Rb3CuCl5 in C2/c
functional: r2SCAN
volume of the conventional unit cell: 1093 Å³
number of atoms in the cell: 36
volume per atom: 30.37 Å³

K₂ReCl₂F₄ in #139
functional: r2SCAN
cell volume V: 449.1 Å³
number of formula units Z: 2

KS in #194
functional: PET-OMat-S (machine-learned potential)
volume of the conventional unit cell: 248.4 Å³
number of atoms in the cell: 8
volume per atom: 31.05 Å³

Li₂NiCu₉ in #164
functional: GAM
unit cell volume (Z = 1): 151.3 Å³

Hf₂TaGe₂ in #127
functional: TPSS
cell volume V: 178.2 Å³
number of atoms in the cell: 10

CdIn2GeSb4 in I-42m
functional: LDA
unit cell volume (Z = 2): 511.2 Å³
volume per atom: 31.95 Å³

TaNbPt₂Zn₈ in #12
functional: r²SCAN+SOC
conventional cell volume: 354.2 Å³
number of atoms in the cell: 24

δ-Al3Ni2 in P-3m1
functional: EAM (force field)
unit cell volume: 67.15 Å³
number of atoms in the cell: 5

AuCuSnBi in #156
functional: rSCAN
volume of the unit cell (Z = 1): 89.21 Å³

VRuPd2 in P4/mmm
functional: AM05
unit-cell volume: 54.68 Å³
number of formula units Z: 1

FeBr4 in I-42m
functional: r²SCAN+D3(BJ)
unit cell volume (Z = 2): 301.6 Å³
volume per atom: 30.16 Å³

LuSc₂S₃ in #164
functional: MS1
unit cell volume: 110.7 Å³
number of formula units Z: 1